DFT results

According to DFT (r2SCAN), CsCl-type MgPd (Pm-3m) has a real part ε1 of the complex permittivity for 633 nm light of -9.2 and an ε″(633 nm) of 8.0.
At the DFT (r2SCAN) level, Al4Pt2Rh (R-3m) shows a real part ε1 of the complex permittivity for 633 nm light of -1.2 and an ε″(633 nm) of 24.
At the DFT (r2SCAN) level, Au2Y3Zn9 (Immm) shows a real part ε1 of the complex permittivity for 633 nm light of -10 and an ε″(633 nm) of 20.
At the DFT (r2SCAN) level, Hg5Pd2 (P4/mbm) shows a real part ε1 of the complex permittivity for 633 nm light of -7.5 and an ε″(633 nm) of 13.
At the DFT (r2SCAN) level, NiPd2Zr (P4/mmm) shows a real part ε1 of the complex permittivity for 633 nm light of 16 and an ε″(633 nm) of 56.
At the DFT (r2SCAN) level, Ti2AuN (Cmcm) shows a real part ε1 of the complex permittivity for 633 nm light of 1.1 and an ε″(633 nm) of 21.
At the DFT (r2SCAN) level, HoSe2 (P4/nmm) shows a real part ε1 of the complex permittivity for 633 nm light of 1.2 and an ε″(633 nm) of 1.8.
At the DFT (r2SCAN) level, NiPt2Rh (I4/mmm) shows a real part ε1 of the complex permittivity for 633 nm light of -21 and an ε″(633 nm) of 33.